First-principles data

Crystal, Space group, System, Theory, Complexity factor with 10²¹ electrons per cm³ at 600 K, Ratio of the best axis's peak power factor with electrons at 600 K to the worst axis's at that doping, Complexity factor with 10²¹ holes per cm³ at 600 K, Ratio of the best axis's peak power factor with holes at 600 K to the worst axis's at that doping
monoclinic Fe₃Se₂S₄, #14, "temperature: 600, doping: 21", DFT-r2SCAN, 4.0, 1.8, 1.8, 1.1